Simulation summary

| crystal | symmetry | method | remark | total magnetic moment [μB per formula unit] |
|---|---|---|---|---|
| LiMg3Cu4Sb4 | P-43m, #215 | r2SCAN | - | 0.00 |
| FeCoPdNi | Pmmm, #47 | PBEsol | another spin order may be lower | 5.50 |
| V2Mo2O11 | Imm2, #44 | r2SCAN+rVV10 | - | 0.00 |
| Li3GdAs2 | P-3m1 | WC | other calculations of this phase find no net moment | 7.01 |
| HfTiNb2O6N2 | P-1 | r2SCAN | - | 0.00 |
| CsInO2 | Pna21, #33 | r2SCAN+rVV10 | - | 0.00 |
| wurtzite-stannite Cu2MnSiS4 | - | PBE | - | 0.00 |
| Na2ScInS4 | R-3m, #166 | r2SCAN | - | 0.00 |
| Ti2NbSi | I-4, #82 | r2SCAN | - | 0.00 |
| Ba2CaBr6 | Fm-3m | PBE | - | 0.00 |
| A-site-ordered perovskite SrCu3Ru4O12 | - | r2SCAN | - | 5.0 |
| Cu4OI2 | Cm | r2SCAN+rVV10 | - | 0.00 |
| HfH3 | Fm-3m, #225 | r2SCAN | - | 0.00 |
| Zr5AuIn2 | P4/mmm, #123 | PBEsol | - | 0.00 |
| PbSe | R3 | r2SCAN+rVV10 | - | 0.00 |
| Sr4RuCrO8 | Cmmm, #65 | PBE+U | - | 0.00 |
| Bi2NiO5 | P1 | r2SCAN+U+rVV10 | - | 0.00 |
| GdIr2Si2 | I4/mmm | HSE06 | not the ground state | 7.15 |
| YMg8Cu4 | I4/mmm | r2SCAN | - | 0.00 |
| Y12Pd2Pb3 | I4/mmm, #139 | r2SCAN | - | 0.65 |
| C2H6Se2 | Fdd2, #43 | r2SCAN+D4 | - | 0.00 |
| TlCoZrSe3 | P21/m, #11 | r2SCAN+rVV10 | - | 0.00 |
| BaMgSe2 | Cmcm, #63 | r2SCAN+rVV10 | - | 0.00 |
| KFe2F7 | I4/mmm, #139 | r2SCAN+U | - | 0.00 |